| compound | symmetry | case | functional | SCPH vibrational entropy S_vib at 1000 K (MLIP) [J/(mol K)] | dynamical stabilization temperature (SCPH, machine-learned potential) [K] |
|---|---|---|---|---|---|
| Ta-Pd-Pt compound TaPdPt2 | I4/mmm, tetragonal | temperature: 1000 | PET-OMAD, anharmonic (SCPH), on a structure that the potential relaxed and DFT didn't | 267.2 | 0.0 |